DFT results

compound & space group & method & result \\
\hline
Hf$_2$Ge & I4/mcm, no. 140 & r2SCAN meta-GGA & magnetic moment 0.00 μB/formula unit \\
ThPd$_2$Al$_3$ & P6/mmm, no. 191 & r2SCAN meta-GGA & net magnetic moment 0.00 μB per formula unit \\